Simulation summary

DFT (r2SCAN) gives trigonal NbSr [P-3m1, No. 164] a conventional cell volume of 3155 Å³ and a number of formula units Z of 40.